Calculated properties

r2SCAN gives trizinc diantimonide (space group R-3c) a volume of the conventional unit cell (hexagonal axes) of 666.5 Å³, a number of formula units Z of 6 and a volume per atom of 22.22 Å³.
PBE+D3(BJ) gives Bi2Te3-type diindium tritelluride a volume of the conventional unit cell (hexagonal axes) of 449.7 Å³ and a number of atoms in the cell of 15.
optB88-vdW gives CoNi2 (space group I4/mmm) a volume of the conventional unit cell (Z = 2) of 64.71 Å³.
LAK gives YLaIrZn (space group F-43m) a volume of the conventional unit cell of 381.7 Å³ and a number of atoms in the cell of 16.
r2SCAN gives LaCo6As4 (space group P-6m2) a volume of the conventional unit cell (Z = 1) of 154.8 Å³.
r2SCAN predicts that Gd3CO2 (space group Immm) has a volume of the conventional unit cell (12 atoms) of 185.0 Å³.
LDA gives NbMo3Se8 (space group Pmm2) a volume of the conventional unit cell (12 atoms) of 238.6 Å³.
rev-vdW-DF2 gives Bi2TeS2 (space group R3m) a volume of the conventional unit cell (hexagonal axes, Z = 3) of 431.1 Å³.
r2SCAN gives PtAlGe (space group F-43m) a volume of the conventional unit cell of 208.2 Å³ and a number of formula units Z of 4.
MS0 predicts that LiCuAl2Se4 (space group I-4) has a volume of the conventional unit cell (Z = 2) of 355.1 Å³.
PBEsol gives GaIn2BN4 (space group P3m1) a volume of the conventional unit cell of 96.12 Å³ and a number of atoms in the cell of 8.
r2SCAN gives PtIn5 (space group I4/mcm) a volume of the conventional unit cell of 555.1 Å³, a number of formula units Z of 4 and a volume per atom of 23.13 Å³.